Calculated properties

Calculations on B19 TiPt (space group Pmma) (+4.5% uniaxial strain along [001], other dimensions held) with PBEsol+DMFT yield an electronic heat capacity coefficient γ of 5.584 mJ/(mol K²).
Calculations on NiMoP2 (space group No. 194) with PBEsol+DMFT yield an electronic heat capacity coefficient γ of 2.724 mJ/(mol K²).
Calculations on LaCoNiAs2 (space group No. 129) with PBEsol+DMFT yield an electronic heat capacity coefficient γ of 7.350 mJ/(mol K²).
Calculations on Ta3Mn2Ag (space group No. 123) with PBEsol+DMFT yield an electronic heat capacity coefficient γ of 11.496 mJ/(mol K²).
Calculations on Pb2TiBiSe6 (space group No. 148) with PBEsol+DMFT yield an electronic heat capacity coefficient γ of 11.18 mJ/(mol K²).
Calculations on karelianite (V2O3) with PBEsol+DMFT yield an electronic heat capacity coefficient γ of 77.00 mJ/(mol K²).
Calculations on SrRhIrGe2 (space group No. 119) (+0.5% biaxial strain in the (110) plane) with PBEsol+DMFT yield an electronic heat capacity coefficient γ of 3.050 mJ/(mol K²).
With PBEsol+DMFT, we obtain for ZrVS3Se (space group No. 6) (+0.75% uniaxial strain along [010]) an electronic heat capacity coefficient γ of 28.590 mJ/(mol K²).
Calculations on FeIr3 (space group No. 221) (+1.6% uniaxial strain along [001]) with PBEsol+DMFT yield an electronic heat capacity coefficient γ of 15.088 mJ/(mol K²).
Calculations on Ni2In2SnSb (space group No. 115) (on the lattice of Au2In2SnSb) with PBEsol+DMFT yield an electronic heat capacity coefficient γ of 10.524 mJ/(mol K²).
Calculations on LuPdSi (space group No. 43) with PBEsol+DMFT yield an electronic heat capacity coefficient γ of 3.891 mJ/(mol K²).
Calculations on Y2Co3Rh (space group No. 166) with PBEsol+DMFT (remark: not the ground state) yield an electronic heat capacity coefficient γ of 22.890 mJ/(mol K²).
With PBEsol+DMFT, we obtain for RhP (space group No. 194) an electronic heat capacity coefficient γ of 2.972 mJ/(mol K²).
Calculations on RuCo5 (space group No. 65) with PBEsol+DMFT yield an electronic heat capacity coefficient γ of 52.338 mJ/(mol K²).
With PBEsol+DMFT, we obtain for the (11-20) surface plane of Ni7Cu2 (space group No. 162) (4.3 Å film) an electronic heat capacity coefficient γ of 363.96 mJ/(mol K²).
Calculations on MnSi2 (space group No. 181) (on the lattice of VSi2) with PBEsol+DMFT yield an electronic heat capacity coefficient γ of 15.915 mJ/(mol K²).